First-principles data

r²SCAN gives Li2RbAsCl6 in R-3 a volume of the conventional unit cell (hexagonal axes) of 822.0 Å³ and a number of formula units Z of 3.
r²SCAN predicts that HfPtZn$_2$ in No. 63 has a unit cell volume (16 atoms) of 258.2 Å³.
PBE gives Cs$_2$AgBiBr$_6$ in No. 225 a cell volume (40 atoms) of 1509 Å³.
AM05 gives Li2BaCaBi2 in P-3m1 a unit cell volume of 172.9 Å³ and a number of formula units Z of 1.
LDA predicts that In2B2PSb3 in R3m has a conventional cell volume (hexagonal axes, Z = 3) of 546.7 Å³.
MACE-MPA-0 (machine-learned potential) predicts that La$_4$P$_2$Se$_3$ in No. 187 has a unit cell volume (9 atoms) of 287.1 Å³.
r²SCAN gives YSc$_5$In$_2$N$_8$ in No. 160 a unit cell volume (hexagonal axes) of 580.2 Å³, a number of atoms in the cell of 48 and a volume per atom of 12.09 Å³.
HSEsol predicts that Sr2Nb2O7 in Cmc21 has a cell volume of 594.0 Å³, a number of atoms in the cell of 44 and a volume per atom of 13.50 Å³.
r²SCAN gives Al$_2$MoO$_6$ in No. 136 a unit cell volume of 172.5 Å³, a number of formula units Z of 2 and a volume per atom of 9.584 Å³.
LDA gives LaYGeSe in No. 160 a cell volume (hexagonal axes, 12 atoms) of 307.6 Å³ and a volume per atom of 25.63 Å³.
r²SCAN gives Ba$_3$AsAt$_3$ in No. 214 a unit cell volume of 2732 Å³ and a number of atoms in the cell of 56.
PET-OMat-S (machine-learned potential) predicts that Ba$_3$PBi in No. 187 has a unit cell volume (Z = 1) of 251.6 Å³ and a volume per atom of 50.32 Å³.
HSE06 gives Li$_2$BaHfGe$_2$O$_8$ in No. 147 a conventional cell volume of 173.6 Å³, a number of formula units Z of 1 and a volume per atom of 12.40 Å³.
PBEsol gives MgZn$_4$S$_3$Te$_2$ in No. 44 a unit-cell volume of 464.5 Å³ and a number of formula units Z of 2.
MACE-MPA-0 (machine-learned potential) gives Mg3ZnO4 in Imm2 a volume of the unit cell of 182.1 Å³ and a number of formula units Z of 2.
r²SCAN gives YGa$_4$N$_5$ in No. 36 a cell volume of 1944 Å³ and a number of atoms in the cell of 160.
r2SCAN+SOC gives Ag$_5$Al in No. 189 a volume of the conventional unit cell of 101.0 Å³, a number of atoms in the cell of 6 and a volume per atom of 16.83 Å³.
GFN1-xTB (tight binding) gives Al$_3$GaP$_3$As in No. 38 a unit cell volume of 347.1 Å³ and a number of formula units Z of 2.
r2SCAN+D3(BJ)-ATM predicts that Ca$_2$LaNbO$_6$ in No. 12 has a unit-cell volume (20 atoms) of 283.7 Å³.
r²SCAN predicts that CaTl2PbBr6 in R3 has a cell volume (hexagonal axes, Z = 3) of 1110 Å³.
r²SCAN predicts that CdBi$_2$S$_4$ in No. 12 has a unit cell volume of 704.1 Å³ and a number of formula units Z of 4.
rev-vdW-DF2 predicts that Sn2Te3 in C2/m has a unit cell volume of 318.9 Å³ and a number of atoms in the cell of 10.
WC gives SrLa2ZrO6 in R3 a cell volume V (hexagonal axes, Z = 3) of 472.8 Å³.
PET-OMAD-S (machine-learned potential) gives TiTa2Si6 in C222 a volume of the conventional unit cell of 254.8 Å³ and a number of atoms in the cell of 18.
PET-OMat-S (machine-learned potential) gives Mg$_6$TeS$_5$ in No. 157 a conventional cell volume of 295.8 Å³, a number of atoms in the cell of 12 and a volume per atom of 24.65 Å³.
LDA gives Mo$_2$IrSi$_3$ in No. 123 a unit cell volume (6 atoms) of 79.75 Å³ and a volume per atom of 13.29 Å³.
r2SCANh gives Na$_3$TaS$_2$Se$_2$ in No. 42 a volume of the unit cell (32 atoms) of 785.8 Å³.
r2SCAN+rVV10 gives LiAlSeCl$_2$ in No. 9 a unit cell volume of 480.4 Å³ and a number of atoms in the cell of 20.
r²SCAN predicts that AlSi$_{28}$C$_3$ in No. 217 has a unit cell volume of 1157 Å³, a number of atoms in the cell of 64 and a volume per atom of 18.08 Å³.
PBE predicts that NaPb$_2$S$_6$I in No. 225 has a unit-cell volume of 1014 Å³ and a number of formula units Z of 4.
r²SCAN gives Mg5STe4 in R3m a cell volume (hexagonal axes) of 941.6 Å³ and a number of formula units Z of 3.
PET-OMAD-S (machine-learned potential) gives ZnSiSb2 in Pna21 a cell volume V (16 atoms) of 432.6 Å³.